Computed values

When Sc5Ga2Sb (space group I4/mcm) is calculated with r2SCAN+rVV10, the E_form is -0.74 eV/atom.